{"compound": "AgIn5Te8", "space_group": "P-42m", "system": "temperature: 300", "method": "Boltzmann equation in PET-OMat, on a structure that the potential relaxed and DFT didn't", "MLIP-BTE fraction of phonon thermal conductivity arising from intermode tunneling at 300 K [%]": 6, "four-phonon scattering fraction for heat-carrying phonons at 300 K (BTE, MLIP) [%]": 19, "phonon mean free path at 50% cumulative lattice thermal conductivity at 300 K (BTE, machine-learning potential) [nm]": 44.6}
{"compound": "BaPtO₂", "space_group": "Cmcm, orthorhombic", "system": "temperature: 300", "method": "Boltzmann equation in PET-OMAD, on a structure that the potential relaxed and DFT didn't", "MLIP-BTE fraction of phonon thermal conductivity arising from intermode tunneling at 300 K [%]": 3, "four-phonon scattering fraction for heat-carrying phonons at 300 K (BTE, MLIP) [%]": 8, "phonon mean free path at 50% cumulative lattice thermal conductivity at 300 K (BTE, machine-learning potential) [nm]": 13.0}
{"compound": "SrHgO2", "space_group": "R-3m", "system": "temperature: 300", "method": "Boltzmann equation in PET-MAD, on a structure that the potential relaxed and DFT didn't", "MLIP-BTE fraction of phonon thermal conductivity arising from intermode tunneling at 300 K [%]": 1, "four-phonon scattering fraction for heat-carrying phonons at 300 K (BTE, MLIP) [%]": 7, "phonon mean free path at 50% cumulative lattice thermal conductivity at 300 K (BTE, machine-learning potential) [nm]": 80.9}
{"compound": "ZrI2", "space_group": "P63/mmc", "system": "temperature: 300", "method": "Boltzmann equation in PET-MAD, on a structure that the potential relaxed and DFT didn't", "MLIP-BTE fraction of phonon thermal conductivity arising from intermode tunneling at 300 K [%]": 0.0, "four-phonon scattering fraction for heat-carrying phonons at 300 K (BTE, MLIP) [%]": 6, "phonon mean free path at 50% cumulative lattice thermal conductivity at 300 K (BTE, machine-learning potential) [nm]": 97.7}